With r2SCAN+rVV10, against HSE06's band edges, we obtain for selenium-site sulfur in Se₂O₅ (diselenium pentoxide) in P2₁/c, #14 a defect's donor level, below the conduction-band bottom of 3.28 eV, a defect's acceptor level, above the valence-band top of 2.55 eV and a defect's deepest level, from the nearer band edge of 2.12 eV.
Calculations on boron-site thallium in h-boron nitride in P6₃/mmc, #194 with r2SCAN+rVV10, against HSE06's band edges yield a defect's donor level, below the conduction-band bottom of 4.50 eV, a defect's acceptor level, above the valence-band top of 3.14 eV and a defect's deepest level, from the nearer band edge of 2.38 eV.
Calculations on an antimony monovacancy in B1 Ca3 O3 Sb1 in P6₃/mmc, #194 with r2SCAN, against HSE06's band edges yield a defect's donor level, below the conduction-band bottom of 0.62 eV, a defect's acceptor level, above the valence-band top of 2.72 eV and a defect's deepest level, from the nearer band edge of 0.82 eV.
With r2SCAN+rVV10, against HSE06's band edges, we obtain for silicon-site cobalt in Ag2 Cd1 S1 Se3 Si1 in Cm, #8 a defect's donor level, below the conduction-band bottom of 1.48 eV, a defect's acceptor level, above the valence-band top of 0.55 eV and a defect's deepest level, from the nearer band edge of 0.55 eV.
Calculations on interstitial Cu in orthorhombic YF3 in Pnma with r2SCAN, against HSE06's band edges yield a defect's donor level, below the conduction-band bottom of 2.65 eV, a defect's acceptor level, above the valence-band top of 7.61 eV and a defect's deepest level, from the nearer band edge of 4.34 eV.
With r2SCAN, against HSE06's band edges, we obtain for hydrogen at an interstitial site in Cu1 S2 Sc1 in P3m1, #156 a defect's donor level, below the conduction-band bottom of 0.73 eV, a defect's acceptor level, above the valence-band top of 1.15 eV, a defect's deepest level, from the nearer band edge of 0.73 eV and a formation energy of interstitial H⁺ at the valence-band top of 0.99 eV.
With r2SCAN, against HSE06's band edges, we obtain for aluminum-site chromium in Al1 B1 Ba1 O4 in Cm, #8 a defect's donor level, below the conduction-band bottom of 2.82 eV, a defect's acceptor level, above the valence-band top of 4.13 eV and a defect's deepest level, from the nearer band edge of 2.82 eV.
Calculations on interstitial Al in BeZnGe2As4 in I-42m with a hydrogen-like model (on r2SCAN's band mass) (remark: a hydrogen-like estimate) yield a defect's donor level, below the conduction-band bottom of 0.01 eV.